Crystal & Symmetry & Case & Method & Remark & Result \\
\hline
Sn2ZrBa3O9 & #164 & temp. 600 K & r2SCAN meta-GGA & - & cubic force at classical thermal amplitudes (% of harmonic) 20; 100 × τ_4ph⁻¹/τ_total⁻¹ for heat-carrying modes 19; percentage contribution of tunneling to thermal conductivity 19 \\
NiTiY & #129 & - & DFT (PBEsol) & - & total magnetic moment per atom 0.00 Bohr magnetons per atom \\
IrZn2BiO8 & #65 & - & r2SCAN meta-GGA & - & total magnetic moment per atom 0.00 Bohr magnetons per atom \\
Ni3Si0.75Sn0.25 & #221 & randomly substituted solid solution & r2SCAN meta-GGA & - & enthalpy of mixing 22.2 meV per atom; symmetric Margules parameter W 0.474 eV per shared site; density ρ 8.60 g cm⁻³; relative excess volume V^E/V_Vegard 0.4 % \\
AlAu2Mg & #123 & - & MACE-MPA-0 (machine-learned potential) & - & lowest Γ-point phonon frequency excluding acoustic modes (imaginary reported as negative) 36.13 cm^-1 \\
ZrS2O6 & #164 & - & G0W0+BSE & - & binding energy E_bind of the lowest momentum-direct exciton 0.997 eV; lowest bright exciton energy 5.208 eV; refractive index at λ = 589 nm from the Bethe–Salpeter equation 1.922 \\
Ge3O4 & P21/c & +1.5% uniaxial strain along [001], other dimensions held & DD-RSH-CAM & - & calculated VBM–CBM gap 3.78 eV \\
Cu3K2RbP2 & #166 & - & OFR2 & doubtful & electron band mass 0.38 m_e \\
half-Heusler PbAuHo & - & (110) surface, top layer PbAuHo, then PbAuHo & r2SCAN meta-GGA & - & direction-averaged surface stress (tensile positive) 1.4 N/m \\
AuCoGe2 & #166 & - & r2SCAN meta-GGA & - & total magnetic moment per atom 0.00 Bohr magnetons per atom \\
rhombohedral iron(III) sulphate & - & - & r2SCAN+U and HSE06 & - & highest polar LO phonon frequency 1276 cm^-1 \\
VNb2CN2 & I4/mmm & on the lattice of TiNb2CN2 & DFT (PBEsol) & - & product of resistivity and electron mean free path along the c direction 12.93 10⁻¹⁶ Ω m² \\
AgRhCs2H6 & #164 & - & r2SCAN meta-GGA & - & pressure derivative of the band gap 67.6 meV/GPa; calculated hydrostatic deformation potential of the gap (dE_g/dlnV) -1.30 eV; calculated slope of the minimum direct gap vs. ln(V/V0) -1.44 eV; bulk modulus 19.2 GPa \\
WLa6O12 & #148 & temp. 300 K & r2SCAN meta-GGA & - & cubic force at classical thermal amplitudes (% of harmonic) 15; 100 × τ_4ph⁻¹/τ_total⁻¹ for heat-carrying modes 6; percentage contribution of tunneling to thermal conductivity 12 \\
NpCa3Li2O6 & #12 & - & r2SCAN shifted to the HSE06 gap & - & photon energy at which the direct absorption coefficient reaches 1 μm⁻¹ 3.90 eV; calculated absorption edge offset above Eg 0.16 eV; direct contribution to the absorption coefficient at 589 nm 0.00 per μm; ideal solar cell efficiency for a 0.5 μm thick absorber with direct absorption only 0.2 % \\
Ga4HgSb4Te & #8 & - & r2SCAN+rVV10 & - & density ρ 6.13 g cm⁻³; energy relative to competing phases 14 meV per atom; energy of cohesion 2.83 eV atom⁻¹ \\